| formula | space group | functional | volume of the unit cell [Å³] | number of atoms in the cell |
|---|---|---|---|---|
| AgNb₄P₂S₂₀ | C2/c | r2SCAN+rVV10 | 2407 | 108 |